Q: What does r2SCAN+rVV10 give for CuAlTe2 in P21/c?
A: The unit cell volume is 430.4 Å³ and the number of atoms in the cell is 16.

Task: estimate the r2SCAN+U+rVV10 result for monoclinic LiNi2Br6 in C2/m, monoclinic.
Answer: unit cell volume 420.3 Å³ and number of formula units Z 2

Task: estimate the r2SCAN+rVV10 result for tetragonal Rb2AgBiBr6 in I4/m, tetragonal.
Answer: unit cell volume 677.2 Å³ and number of atoms in the cell 20

Task: estimate the rev-vdW-DF2 result for monoclinic Ge2Sb4SeTe7 in Pm, monoclinic.
Answer: unit cell volume 428.4 Å³ and number of formula units Z 1

Task: estimate the HSE06 result for trigonal B2Al4AsSb5 in P3m1, trigonal.
Answer: unit cell volume (12 atoms) 292.5 Å³ and volume per atom 24.37 Å³

Task: estimate the MS-B86bl result for cubic CoPtAs in F-43m, cubic.
Answer: unit cell volume 180.2 Å³ and number of formula units Z 4

Q: What does RPBE give for rhombohedral MgSnCSe in R3m, rhombohedral?
A: The unit cell volume (hexagonal axes, Z = 3) is 279.1 Å³.

Q: What does r2SCAN give for cubic Zr3Ti3N in Fd-3m, cubic?
A: The unit cell volume is 1967 Å³ and the number of atoms in the cell is 112.

Q: What does PBEsol give for tetragonal ErZrTi2P2 in I4mm, tetragonal?
A: The unit cell volume (12 atoms) is 202.3 Å³ and the volume per atom is 16.86 Å³.

Task: estimate the SevenNet-0 (machine-learned potential) result for tetragonal Sn3Te in P4/mmm, tetragonal.
Answer: unit cell volume (4 atoms) 125.2 Å³

Q: What does r2SCAN give for orthorhombic Ta6Mo5Ga in Immm, orthorhombic?
A: The unit cell volume (Z = 2) is 399.1 Å³.

Q: What does MACE-MPA-0 (machine-learned potential) give for IrGe in Pnma?
A: The unit cell volume is 127.5 Å³ and the number of atoms in the cell is 8.

Task: estimate the r2SCAN result for Ni3Ru2Al6 in P-3m1.
Answer: unit cell volume (Z = 1) 144.5 Å³

Task: estimate the HSE06 result for monoclinic MgSn3PbSe5 in Cm, monoclinic.
Answer: unit cell volume (Z = 2) 532.3 Å³

Q: What does r2SCAN-L give for trigonal AgCu3Ga2 in P3m1, trigonal?
A: The unit cell volume is 85.82 Å³ and the number of atoms in the cell is 6.

Task: estimate the r2SCAN+rVV10 result for monoclinic K2TeBr2Cl4 in P2_1/c, monoclinic.
Answer: unit cell volume (18 atoms) 539.6 Å³ and volume per atom 29.98 Å³

Q: What does SevenNet-l3i5 (machine-learned potential) give for InVSi2S2 in P4mm (remark: doubtful: it relaxed to a cell whose proportions differ from the given one's by over 8%)?
A: The unit cell volume (Z = 1) is 99.21 Å³.

Task: estimate the r2SCAN result for tetragonal HfV3P2 in I4mm, tetragonal.
Answer: unit cell volume (12 atoms) 167.4 Å³

Q: What does r2SCAN give for rhombohedral Rb4ZnSb2 in R-3m, rhombohedral?
A: The unit cell volume (hexagonal axes) is 1004 Å³ and the number of formula units Z is 3.

Task: estimate the rigid-ion Morse (force field) result for rhombohedral ScZnAlO4 in R3m, rhombohedral.
Answer: unit cell volume (hexagonal axes, 21 atoms) 223.7 Å³ and volume per atom 10.65 Å³

Task: estimate the PBEsol result for trigonal AuSbS2 in P3m1, trigonal.
Answer: unit cell volume 100.7 Å³, number of formula units Z 1 and volume per atom 25.19 Å³

Q: What does r2SCAN give for YPd5Ga7 in Imm2?
A: The unit cell volume is 424.3 Å³ and the number of formula units Z is 2.

Task: estimate the PBEsol result for tetragonal CdCu4O5 in I4/mmm, tetragonal.
Answer: unit cell volume 201.7 Å³, number of formula units Z 2 and volume per atom 10.09 Å³

Q: What does MACE-MPA-0 (machine-learned potential) give for monoclinic LiMgAg2Au3 in C2, monoclinic?
A: The unit cell volume (Z = 2) is 269.2 Å³.

Q: What does PBE give for trigonal SnZn2Se2Te in P-3m1, trigonal?
A: The unit cell volume (6 atoms) is 142.6 Å³.

Q: What does EAM (force field) give for hexagonal NiPd in P6_3/mmc, hexagonal?
A: The unit cell volume is 52.85 Å³ and the number of formula units Z is 2.

Task: estimate the r2SCAN result for tetragonal MoTc2Si in P4_2/n, tetragonal.
Answer: unit cell volume 454.7 Å³, number of atoms in the cell 32 and volume per atom 14.21 Å³

Q: What does r2SCAN-L give for tetragonal K2CdSiSe4 in I-4, tetragonal?
A: The unit cell volume is 477.3 Å³ and the number of atoms in the cell is 16.

Q: What does r2SCAN give for monoclinic Pb5S6 in C2/m, monoclinic?
A: The unit cell volume is 595.9 Å³ and the number of formula units Z is 2.

Task: estimate the HSE06 result for half-Heusler CoNbSb.
Answer: unit cell volume (12 atoms) 205.7 Å³

Task: estimate the MACE-MPA-0 (machine-learned potential) result for tetragonal RuInSn in P4/mbm, tetragonal.
Answer: unit cell volume 245.2 Å³ and number of atoms in the cell 12

Q: What does PBEsol give for orthorhombic B4N3P in Amm2, orthorhombic?
A: The unit cell volume is 116.5 Å³ and the number of formula units Z is 2.